[DFT-r2SCAN] Al3Mn in P4_2/mnm, +1.6% (001) biaxial strain, out-of-plane dimension fixed: total magnetic moment per atom = 0.25 μB/atom
[revTPSS] tetragonal silver indium sulfide: calculated band gap = 0.48 eV; vs experiment: band gap 1.87 eV (chalcopyrite, direct)
[DFT-HSE06] Ni5SbP in P4/mmm: calculated band gap = 0.00 eV
[DFT-r2SCAN] AlCo6Fe5 in Immm: shear modulus μ = 122 GPa, elastic modulus = 304 GPa
[PET-OMat-S (machine-learned potential)] Ti2HfN in Cmmm: lowest ω_opt(Γ) (< 0 if imaginary) = 146.5 1/cm
[DFT-PBEsol] Mn3Be3Se4Te2 in P3m1 (remark: not the ground state): total magnetic moment per atom = 1.08 μB/atom
[r²SCAN+rVV10] GdRbSeS in R3m: energy above the ground-state hull = 4 meV atom⁻¹, cohesive energy = 4.79 eV per atom, density ρ = 5.04 g/cm3
[DFT-r2SCAN] (001)-oriented Zn2Si2SbAs3 surface in C2, terminated by a half layer of Sb, with Zn beneath: calculated surface gap = 1.03 eV
[DFT-HSE06] ZnNi2Pt in I-4m2: lowest ω_opt(Γ) (< 0 if imaginary) = -234.5 1/cm
[DFT-r2SCAN] zinc arsenate in P2_1/c: electron density-of-states effective mass = 0.36 m_0, effective density of states in the conduction band at 300 K = 5.4e+18 cm^-3, energy separation to the next conduction band = 2.28 eV, hole effective mass mp* = 2.4 m_0, m*_DOS,h = 2.8 m_0, valence-band effective DOS at 300 K = 1.2e+20 cm^-3
[r²SCAN+D3] 6H-B NiBa3Sb2O9: ΔHf = -2.31 eV per atom
[DFT-r2SCAN] WN on Ge(001): specific interface energy γi = -0.30 J/m^2